Simulation summary

DFT-r2SCAN run on Zr2Ni2In (P4/mbm) finished: transport spin polarization (negative if minority spins dominate) = 0.00 %, smallest principal plasma frequency = 2.37 eV, plasma frequency maximized over polarization directions = 4.98 eV, ρλ = 16.1 10⁻¹⁶ Ω m², ρλ along the best axis = 8.3 10⁻¹⁶ Ω m², ρλ figure of merit along the least favorable axis = 30.4 10⁻¹⁶ Ω m²
DFT-r2SCAN run on monoclinic Hf8C3N4 (C2/m) finished: transport spin polarization (negative if minority spins dominate) = 0.00 %, smallest principal plasma frequency = 3.64 eV, plasma frequency maximized over polarization directions = 4.07 eV, ρλ = 22.3 10⁻¹⁶ Ω m², ρλ along the best axis = 19.4 10⁻¹⁶ Ω m², ρλ figure of merit along the least favorable axis = 25.8 10⁻¹⁶ Ω m²
DFT-r2SCAN run on rhombohedral Sc3S4 (R-3m) finished: transport spin polarization (negative if minority spins dominate) = 0.00 %, smallest principal plasma frequency = 0.35 eV, plasma frequency maximized over polarization directions = 3.06 eV, ρλ = 33.8 10⁻¹⁶ Ω m², ρλ along the best axis = 22.7 10⁻¹⁶ Ω m², r.m.s. velocity on the Fermi surface = 4.26 10⁵ m/s
DFT-r2SCAN run on cubic TaPd3 (Pm-3m) finished: transport spin polarization (negative if minority spins dominate) = 45 %, smallest principal plasma frequency = 4.14 eV, plasma frequency maximized over polarization directions = 4.14 eV, ρλ = 9.3 10⁻¹⁶ Ω m², ρλ along the best axis = 9.3 10⁻¹⁶ Ω m², ρλ figure of merit along the least favorable axis = 9.3 10⁻¹⁶ Ω m²
r2SCAN+rVV10 run on monoclinic BiGeO4 (P2/c) finished: transport spin polarization (negative if minority spins dominate) = 0.00 %, r.m.s. velocity on the Fermi surface = 3.19 10⁵ m/s, smallest principal plasma frequency = 1.93 eV, ρλ = 32.8 10⁻¹⁶ Ω m², ρλ along the best axis = 25.0 10⁻¹⁶ Ω m², ρλ figure of merit along the least favorable axis = 44.0 10⁻¹⁶ Ω m²